{"compound": "TiRu₂Zn", "space_group": "Fm3̄m", "method": "r2SCAN", "total magnetic moment [μB per formula unit]": 0.00}
{"compound": "Ba₂CoPtN", "space_group": "P4/mmm", "method": "PBEsol", "total magnetic moment [μB per formula unit]": 0.00}
{"compound": "CrVO₃F", "space_group": "P1", "method": "r2SCAN+U", "total magnetic moment [μB per formula unit]": 4.00}
{"compound": "In₂VF₄", "space_group": "Pbam", "method": "r2SCAN+U", "total magnetic moment [μB per formula unit]": 0.00}
{"compound": "GeV₂O₆", "space_group": "P1̄", "method": "r2SCAN", "total magnetic moment [μB per formula unit]": 2.00}
{"compound": "NbAu₃", "space_group": "I4/mmm", "method": "r2SCAN+rVV10", "total magnetic moment [μB per formula unit]": 0.00}
{"compound": "NiPd₆Tl", "space_group": "P4/mmm", "method": "r2SCAN", "remark": "the magnetic order is undecided", "total magnetic moment [μB per formula unit]": 2.17}
{"compound": "CsK₂CrO₄", "space_group": "I4̄2m", "method": "r2SCAN+U", "remark": "the magnetic order is undecided", "total magnetic moment [μB per formula unit]": 1.00}
{"compound": "Fe₂AlB₂", "space_group": "Cmmm", "method": "r2SCAN", "total magnetic moment [μB per formula unit]": 2.99}
{"compound": "Tl₄MnS₃", "space_group": "P3̄m1", "method": "r2SCAN", "total magnetic moment [μB per formula unit]": 0.00}
{"compound": "ScZr₈Co₉Ni₃Sn₉", "space_group": "P31m", "method": "r2SCAN", "total magnetic moment [μB per formula unit]": 1.93}
{"compound": "Sr₃As₄", "space_group": "Fdd2", "method": "r2SCAN+rVV10", "total magnetic moment [μB per formula unit]": 0.00}
{"compound": "TiAu₂", "space_group": "I4/mmm", "method": "r2SCAN", "total magnetic moment [μB per formula unit]": 0.47}
{"compound": "Mn₂(PO₄)₃", "space_group": "R3̄", "method": "r2SCAN+U", "remark": "the magnetic order is undecided", "total magnetic moment [μB per formula unit]": 1.00}
{"compound": "Na₂AuC₆", "space_group": "P3̄m1", "method": "PBE", "total magnetic moment [μB per formula unit]": 0.00}
{"compound": "MnNbO₄", "space_group": "P2/c", "method": "r2SCAN", "remark": "not the ground state", "total magnetic moment [μB per formula unit]": 4.00}